Ag2 Cd1 Se4 Sn1 (I-42m, no. 121) by HSE06+SOC → thermopower S (undoped, T = 600 K) -413 μV K⁻¹, thermopower S (undoped, T = 900 K) -269 μV K⁻¹
P (P-3m1, no. 164) by r2SCAN+SOC (remark: The undoped crystal's own electrons and holes change the coefficient by 10 μV/K or more up to 10¹⁹ per cm³ at 600 K and up to 10²⁰ at 900 K, and the second set's often at heavier doping and lower temperature too. Those values, of which some even have their sign reversed, hang on the gap, and on giving electrons and holes the same relaxation time. r2SCAN usually makes a gap too narrow. HSE06 gives these bands a gap of 0.81 eV) → thermopower S (undoped, T = 300 K) -241 μV K⁻¹, thermopower S (undoped, T = 600 K) -155 μV K⁻¹, thermopower S (undoped, T = 900 K) -133 μV K⁻¹
In2Se3 (Imm2) by HSE06+SOC → thermopower S (undoped, T = 600 K) -640 μV K⁻¹, thermopower S (undoped, T = 900 K) -433 μV K⁻¹
Lu1 Te2 Tl1 (R-3m, no. 166) by HSE06+SOC → intrinsic a-axis thermopower at 600 K 19 μV K⁻¹, Seebeck tensor component S_cc at 600 K without doping 544 μV K⁻¹, Seebeck tensor component S_cc at 900 K without doping 367 μV K⁻¹
As4 Hf2 Ni1 Pd3 Zr1 (Pm, no. 6) by r2SCAN+SOC (remark: The undoped crystal's own electrons and holes change the coefficient by 10 μV/K or more up to 10²⁰ per cm³ at 300 K, up to 10²¹ at 600 K and up to 10²¹ at 900 K, and the second set's often at heavier doping and lower temperature too. Those values, of which some even have their sign reversed, hang on the overlap, and on giving electrons and holes the same relaxation time. r2SCAN can close a real gap. HSE06 gives these bands no gap) → thermopower S (undoped, T = 300 K) -5 μV K⁻¹, thermopower S (undoped, T = 600 K) -3 μV K⁻¹, thermopower S (undoped, T = 900 K) -4 μV K⁻¹
ordered W0.5Mo0.5Se2 (Cmm2, no. 35) by r2SCAN+SOC (remark: The undoped crystal's own electrons and holes change the coefficient by 10 μV/K or more up to 10¹⁸ per cm³ at 900 K, and the second set's often at heavier doping and lower temperature too. Those values hang on the gap, and on giving electrons and holes the same relaxation time. r2SCAN usually makes a gap too narrow. HSE06 gives these bands a gap of 1.43 eV) → thermopower S (undoped, T = 600 K) -125 μV K⁻¹, thermopower S (undoped, T = 900 K) -71 μV K⁻¹
ordered Ga0.5Al0.5Sb (I-42d, no. 122) by HSE06+SOC → intrinsic a-axis thermopower at 600 K -347 μV K⁻¹, intrinsic a-axis thermopower at 900 K -252 μV K⁻¹, Seebeck tensor component S_cc at 600 K without doping -275 μV K⁻¹, Seebeck tensor component S_cc at 900 K without doping -185 μV K⁻¹
TbIrSi3 (I4mm) by r2SCAN+SOC (remark: The undoped crystal's own electrons and holes change the coefficient by 10 μV/K or more up to 10²¹ per cm³ at 300 K, up to 10²¹ at 600 K and up to 10²¹ at 900 K, and the second set's often at heavier doping and lower temperature too. Those values hang on the overlap, and on giving electrons and holes the same relaxation time. In the DFT code and without spin-orbit coupling, HSE06 gives these bands no gap) → intrinsic a-axis thermopower at room temperature 2 μV K⁻¹, intrinsic a-axis thermopower at 600 K 2 μV K⁻¹, intrinsic a-axis thermopower at 900 K 1 μV K⁻¹, Seebeck tensor component S_cc at room temperature without doping 4 μV K⁻¹, Seebeck tensor component S_cc at 600 K without doping 7 μV K⁻¹, Seebeck tensor component S_cc at 900 K without doping 12 μV K⁻¹
Bi1 Te2 (C2/m, no. 12) by r2SCAN+SOC (remark: The undoped crystal's own electrons and holes change the coefficient by 10 μV/K or more up to 10¹⁹ per cm³ at 300 K, up to 10¹⁹ at 600 K and up to 10²⁰ at 900 K, and the second set's often at heavier doping and lower temperature too. Those values hang on the gap, and on giving electrons and holes the same relaxation time. r2SCAN usually makes a gap too narrow. HSE06 gives these bands a gap of 0.15 eV) → undoped Seebeck coefficient along the best-conducting direction at room temperature -70 μV K⁻¹, undoped Seebeck coefficient along the best-conducting direction at 600 K -50 μV K⁻¹, undoped Seebeck coefficient along the best-conducting direction at 900 K -21 μV K⁻¹, S (undoped, second-best conducting axis, 300 K) 100 μV K⁻¹, S (undoped, second-best conducting axis, 600 K) 82 μV K⁻¹, S (undoped, second-best conducting axis, 900 K) 85 μV K⁻¹
ordered Hg0.5Cd0.5S (P-4m2, no. 115) by r2SCAN+SOC (remark: The undoped crystal's own electrons and holes change the coefficient by 10 μV/K or more up to 10¹⁸ per cm³ at 600 K and up to 10¹⁹ at 900 K, and the second set's often at heavier doping and lower temperature too. Those values, of which some even have their sign reversed, hang on the gap, and on giving electrons and holes the same relaxation time. r2SCAN usually makes a gap too narrow. HSE06 gives these bands a gap of 1.22 eV) → intrinsic a-axis thermopower at 600 K -377 μV K⁻¹, intrinsic a-axis thermopower at 900 K -232 μV K⁻¹, Seebeck tensor component S_cc at 600 K without doping -376 μV K⁻¹, Seebeck tensor component S_cc at 900 K without doping -233 μV K⁻¹
AuF (P21/m) by r2SCAN+SOC (remark: The undoped crystal's own electrons and holes change the coefficient by 10 μV/K or more up to 10²⁰ per cm³ at 300 K, up to 10²⁰ at 600 K and up to 10²⁰ at 900 K, and the second set's often at heavier doping and lower temperature too. Those values hang on the overlap, and on giving electrons and holes the same relaxation time. r2SCAN can close a real gap. HSE06 gives these bands a gap of 0.23 eV) → undoped Seebeck coefficient along the best-conducting direction at room temperature 73 μV K⁻¹, undoped Seebeck coefficient along the best-conducting direction at 600 K 92 μV K⁻¹, undoped Seebeck coefficient along the best-conducting direction at 900 K 95 μV K⁻¹, S (undoped, second-best conducting axis, 300 K) -26 μV K⁻¹, S (undoped, second-best conducting axis, 600 K) -39 μV K⁻¹, S (undoped, second-best conducting axis, 900 K) -48 μV K⁻¹
WC-type ZrTe by r2SCAN+SOC (remark: The undoped crystal's own electrons and holes change the coefficient by 10 μV/K or more up to 10²⁰ per cm³ at 300 K, up to 10²⁰ at 600 K and up to 10²¹ at 900 K, and the second set's often at heavier doping and lower temperature too. Those values hang on the overlap, and on giving electrons and holes the same relaxation time. r2SCAN can close a real gap. HSE06 gives these bands no gap) → thermopower S (undoped, T = 300 K) 38 μV K⁻¹, thermopower S (undoped, T = 600 K) 42 μV K⁻¹, thermopower S (undoped, T = 900 K) 26 μV K⁻¹
Bi2 In4 S9 (P2_1/m, no. 11) by r2SCAN+SOC → thermopower S (undoped, T = 900 K) -614 μV K⁻¹
Ag3 P7 Si1 (P2_1/m, no. 11) by r2SCAN+SOC (remark: The undoped crystal's own electrons and holes change the coefficient by 10 μV/K or more up to 10¹⁸ per cm³ at 600 K and up to 10¹⁹ at 900 K, and the second set's often at heavier doping and lower temperature too. Those values hang on the gap, and on giving electrons and holes the same relaxation time. r2SCAN usually makes a gap too narrow. HSE06 gives these bands a gap of 0.96 eV) → Seebeck coefficient α without doping (third most conductive axis, T = 300 K) -165 μV K⁻¹, Seebeck coefficient α without doping (third most conductive axis, T = 600 K) -100 μV K⁻¹, Seebeck coefficient α without doping (third most conductive axis, T = 900 K) -77 μV K⁻¹
Al2 Ba1 Te4 (P4/nbm, no. 125) by r2SCAN+SOC → intrinsic a-axis thermopower at 900 K -540 μV K⁻¹, Seebeck tensor component S_cc at 900 K without doping -462 μV K⁻¹
Ca4AsNSe (I4mm) by r2SCAN+SOC → thermopower S (undoped, T = 600 K) -299 μV K⁻¹, thermopower S (undoped, T = 900 K) -215 μV K⁻¹
AsP3 (Cm) by HSE06+SOC → Seebeck coefficient α without doping (third most conductive axis, T = 300 K) -954 μV K⁻¹, Seebeck coefficient α without doping (third most conductive axis, T = 600 K) -558 μV K⁻¹, Seebeck coefficient α without doping (third most conductive axis, T = 900 K) -418 μV K⁻¹
arsenopyrite-type IrN2 by HSE06+SOC → undoped Seebeck coefficient along the best-conducting direction at 600 K 612 μV K⁻¹, undoped Seebeck coefficient along the best-conducting direction at 900 K 440 μV K⁻¹, S (undoped, second-best conducting axis, 600 K) -62 μV K⁻¹, S (undoped, second-best conducting axis, 900 K) -49 μV K⁻¹, Seebeck coefficient α without doping (third most conductive axis, T = 600 K) 949 μV K⁻¹, Seebeck coefficient α without doping (third most conductive axis, T = 900 K) 691 μV K⁻¹
As4 Ca3 In2 (Pnnm, no. 58) by r2SCAN+SOC (remark: The undoped crystal's own electrons and holes change the coefficient by 10 μV/K or more up to 10¹⁸ per cm³ at 900 K, and the second set's often at heavier doping and lower temperature too. Those values hang on the gap, and on giving electrons and holes the same relaxation time. r2SCAN usually makes a gap too narrow. HSE06 gives these bands a gap of 0.82 eV) → intrinsic a-axis thermopower at 600 K 19 μV K⁻¹, intrinsic a-axis thermopower at 900 K 126 μV K⁻¹, undoped b-axis Seebeck coefficient at room temperature -616 μV K⁻¹, undoped b-axis Seebeck coefficient at 600 K -222 μV K⁻¹
beta-Na2S2 (P63/mmc) by r2SCAN+SOC → intrinsic a-axis thermopower at 900 K -476 μV K⁻¹, Seebeck tensor component S_cc at 900 K without doping -442 μV K⁻¹
Mg1 Sn1 Yb1 (P-62m, no. 189) by r2SCAN+SOC (remark: The undoped crystal's own electrons and holes change the coefficient by 10 μV/K or more up to 10²¹ per cm³ at 300 K, up to 10²¹ at 600 K and up to 10²¹ at 900 K, and the second set's often at heavier doping and lower temperature too. Those values, of which some even have their sign reversed, hang on the overlap, and on giving electrons and holes the same relaxation time. r2SCAN can close a real gap; The holes are so heavy that they may hop rather than move in bands, which the calculation assumes) → thermopower S (undoped, T = 300 K) -106 μV K⁻¹, thermopower S (undoped, T = 600 K) -114 μV K⁻¹, thermopower S (undoped, T = 900 K) -91 μV K⁻¹
Si1 Te1 Zr1 (P4/nmm, no. 129) by HSE06+SOC → thermopower S (undoped, T = 300 K) -5 μV K⁻¹, thermopower S (undoped, T = 600 K) -9 μV K⁻¹
Ba1 Si1 (Cmcm, no. 63) by r2SCAN+SOC (remark: The undoped crystal's own electrons and holes change the coefficient by 10 μV/K or more up to 10²⁰ per cm³ at 300 K, up to 10²⁰ at 600 K and up to 10²¹ at 900 K, and the second set's often at heavier doping and lower temperature too. Those values, of which some even have their sign reversed, hang on the overlap, and on giving electrons and holes the same relaxation time. r2SCAN can close a real gap. HSE06 gives these bands no gap) → Seebeck tensor component S_cc at room temperature without doping 3 μV K⁻¹, Seebeck tensor component S_cc at 600 K without doping 11 μV K⁻¹, Seebeck tensor component S_cc at 900 K without doping 13 μV K⁻¹
half-Heusler ErPdSb by HSE06 → thermopower S (undoped, T = 300 K) 285 μV K⁻¹, thermopower S (undoped, T = 600 K) 133 μV K⁻¹, thermopower S (undoped, T = 900 K) 81 μV K⁻¹